Mn7S2Te5 (space group #160) by r²SCAN (remark: another spin order may be lower) → magnetic moment 35.0 μB per formula unit
BeZnGe2N4 (space group #31) by HSE → magnetic moment per formula unit 0.00 μB
NiCl3 (space group #2) by r2SCAN+rVV10 → magnetic moment 0.00 μB/formula unit
Au2USi2 (space group #129) by PBEsol+U (remark: not the ground state) → magnetic moment 2.58 μB per formula unit